Simulation summary

With LDA, we obtain for SnMoS2Se2 in P-6m2 a unit-cell volume of 120.1 Å³ and a number of atoms in the cell of 6.

With PBEsol, we obtain for BeSe2 in No. 205 a volume of the conventional unit cell (Z = 4) of 201.6 Å³ and a volume per atom of 16.80 Å³.

Calculations on La9Ni2Sn3 in P-3m1 with PET-OMat-S (machine-learned potential) yield a volume of the unit cell (Z = 1) of 438.4 Å³.

With r2SCAN, we obtain for MnFeSi2 in No. 4 a unit-cell volume (Z = 2) of 90.88 Å³.

With r2SCAN+rVV10, we obtain for RaSrI3 in No. 36 a cell volume (Z = 8) of 1740 Å³ and a volume per atom of 43.49 Å³.

Calculations on Cs4FeO4 in P21/c with r2SCAN+U yield a conventional cell volume of 864.4 Å³ and a number of atoms in the cell of 36.

With PET-MAD-S 1.6 (machine-learned potential), we obtain for Pd2AuCuSn in No. 156 a volume of the conventional unit cell (Z = 1) of 89.82 Å³.

With r2SCAN+rVV10, we obtain for LiCuNi2O6 in No. 146 a cell volume (hexagonal axes, 30 atoms) of 260.7 Å³ and a volume per atom of 8.690 Å³.